First-principles data

Within r2SCAN, Li₂ZnGeSe₄ [Pc] (at a temperature of 300 K) is found to have a median free path (heat carriers) of 90 nm, a median speed (heat carriers) of 1.9 km/s and a median lifetime (heat carriers) of 43 ps.